| Formula | Space group | Functional | Volume of the unit cell (18 atoms) [Å³] |
|---|---|---|---|
| Al8C2S5O3 | P1 | PBEsol | 290.6 |